At the DFT (r2SCAN) level, ScHfIrPt (space group F-43m) shows an E_above_hull of 100 meV per atom, a cohesive energy per atom of 6.88 eV/atom, a D(EF) of 0.65 per eV per atom, a Sommerfeld constant without mass enhancement of 6.12 mJ/(mol K²), a ρ_calc of 14.46 g/cm³ and a DFT+SOC formation energy of -1.070 eV/atom.
At the DFT (r2SCAN) level, monoclinic Ba1 C2 Cs1 O6 (space group C2/c, no. 15) shows an E_above_hull of 68 meV per atom, a cohesive energy per atom of 5.45 eV/atom, a D(EF) of 0.54 per eV per atom, a Sommerfeld constant without mass enhancement of 12.6 mJ/(mol K²) and a ρ_calc of 3.51 g/cm³.
At the DFT (r2SCAN) level, hexagonal Al3 Ga2 Mg3 Pd1 (space group P-62m, no. 189) shows an E_above_hull of 0.0 meV per atom, a cohesive energy per atom of 3.18 eV/atom, a D(EF) of 0.39 per eV per atom, a Sommerfeld constant without mass enhancement of 8.19 mJ/(mol K²) and a ρ_calc of 4.16 g/cm³.
According to DFT (r2SCAN), orthorhombic Cu1 Pb2 Pu1 S5 (space group Cmc21, no. 36) has an E_above_hull of 65 meV per atom, a cohesive energy per atom of 3.97 eV/atom, a D(EF) of 0.40 per eV per atom, a Sommerfeld constant without mass enhancement of 8.46 mJ/(mol K²), a ρ_calc of 6.92 g/cm³ and a DFT+SOC formation energy of -0.865 eV/atom.
At the DFT (r2SCAN) level, monoclinic C4 Mn17 Si2 (space group P21/m, no. 11) shows an E_above_hull of 58 meV per atom, a cohesive energy per atom of 4.21 eV/atom, a D(EF) of 0.50 per eV per atom, a Sommerfeld constant without mass enhancement of 26.9 mJ/(mol K²) and a ρ_calc of 6.65 g/cm³.
At the DFT (r2SCAN) level, Y2PdZn7 (space group P-4m2) shows an E_above_hull of 46 meV per atom, a cohesive energy per atom of 2.69 eV/atom, a D(EF) of 0.51 per eV per atom, a Sommerfeld constant without mass enhancement of 12.0 mJ/(mol K²) and a ρ_calc of 6.96 g/cm³.
According to DFT (r2SCAN), trigonal Co1 Cu4 Ni7 (space group P-3m1, no. 164) has an E_above_hull of 39 meV per atom, a cohesive energy per atom of 4.37 eV/atom, a D(EF) of 0.97 per eV per atom, a Sommerfeld constant without mass enhancement of 27.6 mJ/(mol K²) and a ρ_calc of 9.28 g/cm³.
According to DFT (r2SCAN), monoclinic B1 Ir1 Pt1 (space group P21/m, no. 11) has an E_above_hull of 62 meV per atom, a cohesive energy per atom of 6.56 eV/atom, a D(EF) of 0.35 per eV per atom, a Sommerfeld constant without mass enhancement of 2.49 mJ/(mol K²), a ρ_calc of 17.28 g/cm³ and a DFT+SOC formation energy of -0.201 eV/atom.
At the DFT (r2SCAN) level, hexagonal Ag (space group P6/mmm, no. 191) shows an E_above_hull of 65 meV per atom, a cohesive energy per atom of 2.80 eV/atom, a D(EF) of 0.26 per eV per atom, a Sommerfeld constant without mass enhancement of 0.60 mJ/(mol K²) and a ρ_calc of 10.14 g/cm³. In experiments on Ag (Fm-3m), the Sommerfeld coefficient is 0.646 mJ/(mol K²) (low-temperature specific heat) and the density is 10490 kg/m³, or 10.49 g/cm³ (>99% pure). In experiments on Ag (fcc), the cohesive energy is 286 kJ/mol (heat of atomization).
At the DFT (r2SCAN) level, monoclinic Ge1 Sc6 Se2 Te3 (space group C2/m, no. 12) shows an E_above_hull of 14 meV per atom, a cohesive energy per atom of 4.79 eV/atom, a D(EF) of 0.50 per eV per atom, a Sommerfeld constant without mass enhancement of 14.2 mJ/(mol K²), a ρ_calc of 5.31 g/cm³ and a DFT+SOC formation energy of -1.460 eV/atom.
According to DFT (r2SCAN), La3Pt4Ge4 (space group Immm) has an E_above_hull of 28 meV per atom, a cohesive energy per atom of 5.65 eV/atom, a D(EF) of 0.60 per eV per atom, a Sommerfeld constant without mass enhancement of 15.5 mJ/(mol K²), a ρ_calc of 10.5 g/cm³ and a DFT+SOC formation energy of -1.090 eV/atom.
At the DFT (r2SCAN) level, La2Pt6BSb (space group Cm) shows an E_above_hull of 70 meV per atom, a cohesive energy per atom of 5.98 eV/atom, a D(EF) of 0.40 per eV per atom, a Sommerfeld constant without mass enhancement of 9.5 mJ/(mol K²), a ρ_calc of 13.29 g/cm³ and a DFT+SOC formation energy of -0.866 eV/atom.
According to DFT (r2SCAN), tetragonal Al4 Co1 Pt3 Y2 (space group P-4m2, no. 115) has an E_above_hull of 67 meV per atom, a cohesive energy per atom of 5.46 eV/atom, a D(EF) of 0.61 per eV per atom, a Sommerfeld constant without mass enhancement of 14.3 mJ/(mol K²), a ρ_calc of 8.62 g/cm³ and a DFT+SOC formation energy of -1.015 eV/atom.
According to DFT (r2SCAN), cubic Fe4 Nb1 Zn1 (space group F-43m, no. 216) has an E_above_hull of 71 meV per atom, a cohesive energy per atom of 4.42 eV/atom, a D(EF) of 0.41 per eV per atom, a Sommerfeld constant without mass enhancement of 5.88 mJ/(mol K²) and a ρ_calc of 8.20 g/cm³.
According to r2SCAN+rVV10, CsPuCl14 (space group C2) has an E_above_hull of 114 meV per atom, a cohesive energy per atom of 2.43 eV/atom, a D(EF) of 0.21 per eV per atom, a Sommerfeld constant without mass enhancement of 7.8 mJ/(mol K²), a ρ_calc of 3.00 g/cm³ and a DFT+SOC formation energy of -1.019 eV/atom.
At the DFT (r2SCAN) level, tetragonal La6 Rh1 Zn1 (space group I4/mmm, no. 139) shows an E_above_hull of 76 meV per atom, a cohesive energy per atom of 4.06 eV/atom, a D(EF) of 0.91 per eV per atom, a Sommerfeld constant without mass enhancement of 17.20 mJ/(mol K²) and a ρ_calc of 6.65 g/cm³.